compound & symmetry & method & average volume per atom [A^3/atom] \\
\hline
Sc2Se3 & P-3m1 & r2SCAN+rVV10 & 25 \\